Calculated properties

r2SCAN+rVV10 gives Er2OsIr in P4/mmm (partner: Cu(001)) a work of adhesion to Cu(001) by r2SCAN+rVV10 of 4.23 J/m².